Computed values

r2SCAN+rVV10 gives CsLaMnS3 (Cmcm) a c-axis electron effective mass of 1.1 m0, an effective mass of electrons along the crystallographic a axis of 3.5 m0 and an electron effective mass me* along the b direction of 16 m0.
r2SCAN gives orthorhombic Ag1 O8 Ta3 (Ibam) an effective mass of electrons along the crystallographic a axis of 0.54 m0, a c-axis electron effective mass of 1.7 m0 and an electron effective mass me* along the b direction of 4.6 m0.
r2SCAN+rVV10 gives triclinic C10H7Br3N2O (P-1) an electron effective mass along an axis tilted 13 degrees from [11−1] of 2.8 m0, an electron effective mass along an axis tilted 21 degrees from [1−10] of 4.8 m0 and an electron effective mass along an axis tilted 12 degrees from [011] of 12 m0.
r2SCAN+rVV10 gives triclinic Ag1 Br6 Cs1 (P-1) an electron effective mass along an axis tilted 24 degrees from [110] of 0.34 m0, a conduction-band effective mass at 8° from the normal to the (001) plane of 0.48 m0 and a conduction-band effective mass at 18° to the b direction of 11 m0.
r2SCAN predicts that orthorhombic Cu1 Hf1 Na1 S1 Se2 (Cmcm) has an effective mass of electrons along the crystallographic a axis of 0.21 m0, an electron effective mass me* along the b direction of 1.8 m0 and a c-axis electron effective mass of 2.1 m0.
r2SCAN gives triclinic K8 Mo6 O24 Th1 (P-1) a me* at 11° from a of 17 m0 and an effective electron mass at 20° to the b* axis of 33 m0.
r2SCAN+rVV10 predicts that monoclinic Pb5 S4 Se1 (C2/m) has an electron effective mass me* along the b direction of 0.19 m0 and an electron effective mass perpendicular to that direction of 0.18 m0.
r2SCAN+U+rVV10 gives triclinic F3 Ni1 O1 (P-1) a [101]-direction electron mass of 3.3 m0.
r2SCAN+rVV10 predicts that orthorhombic Cs6 H4 S1 (Cmcm) has a c-axis electron effective mass of 0.78 m0, an effective mass of electrons along the crystallographic a axis of 0.82 m0 and an electron effective mass me* along the b direction of 2.6 m0.
r2SCAN predicts that orthorhombic H2 Se1 Th1 (Pmmn) has an effective mass of electrons along the crystallographic a axis of 0.31 m0, an electron effective mass me* along the b direction of 1.0 m0 and a c-axis electron effective mass of 5.1 m0.
r2SCAN+rVV10 predicts that NbTeS4 (P-1) has an electron effective mass along an axis tilted 10 degrees from [111] of 0.43 m0, an electron effective mass along an axis tilted 14 degrees from [1−11] of 1.6 m0 and an electron effective mass along an axis tilted 16 degrees from [10−1] of 2.8 m0.
r2SCAN predicts that tetragonal Ir1 O6 Ru1 Sn1 (P42nm) has an in-plane (ab) electron effective mass of 2.7 m0 and a c-axis electron effective mass of 20 m0.